DFT results

Formula & Symmetry & Functional & Remark & Energy of formation [eV per atom] & experiment \\
\hline
Na9 P1 Te3 & Pm$\bar{3}$m & HSE & doubtful: it includes the strain energy of another functional's geometry & -0.83 & - \\
ScAgPdIn & F-43m & optB88-vdW & - & -0.56 & - \\
Cu2 Ni1 Ta1 & Pmmn & OFR2 & doubtful: it includes the strain energy of another functional's geometry & -0.07 & - \\
Al1 Ga1 Hg1 Se1 Te3 & P1 & r²SCAN & - & -0.49 & - \\
CaMg2Au4In & R-3m & r²SCAN & - & -0.55 & - \\
F8 Lu1 Sr1 Y1 & C2/c & r²SCAN & - & -4.41 & - \\
rutile (titania) & - & HSE & - & -3.18 & formation enthalpy -945 kJ/mol (rutile, 298.15 K) \\
Ba2NiC2 & P-3m1 & r²SCAN & - & -0.14 & - \\
Cr3 Mo1 Nb2 & R$\bar{3}$m & r²SCAN & - & 0.16 & - \\
Au1 Hg3 Sr4 & Pmm2 & HSE & - & -0.56 & - \\
C1 O1 Ti4 & P2/m & GGA-PBEsol & - & -1.31 & - \\
Ba1 Ga2 In1 Zn1 & Imm2 & PET-OMAD-S (machine-learned potential) & - & -0.39 & - \\
CaPtAuIn2 & P4/nmm & r²SCAN & - & -0.66 & - \\
Pt2Ru2GeSi3 & Pm & r²SCAN & - & -0.61 & - \\
Li2MgY3S6 & C2/m & DFT-LDA & doubtful: it includes the strain energy of another functional's geometry & -1.96 & - \\
VMo2Cr & F-43m & r²SCAN & - & 0.01 & - \\